Computed values

With r2SCAN, we obtain for tetragonal SrRuSn4 in I4/mcm a magnetic moment of 0.00 μB/formula unit. Calculations on tetragonal AuCuFe2Bi2 in P-4m2 with AM05 (remark: another spin order may be lower) yield a magnetic moment of 5.02 μB/formula unit. Calculations on tetragonal W4MoO12 in I4/mmm with r2SCAN yield a magnetic moment of 2.49 μB/formula unit. With r2SCAN, we obtain for monoclinic HfTi2SnC2Sb in P2/m a magnetic moment of 0.00 μB/formula unit. Calculations on tetragonal FePb2TaO6 in I4/m with HSE06 (remark: not the ground state) yield a magnetic moment of 5.0 μB/formula unit. Calculations on NaPdUS3 in Cmcm with r2SCAN yield a magnetic moment of 0.00 μB/formula unit. With r2SCAN+rVV10, we obtain for Li2ZnGeSe4 in Pc a magnetic moment of 0.00 μB/formula unit. With r2SCAN, we obtain for Mn7Fe3 in P21 a magnetic moment of 10.54 μB/formula unit.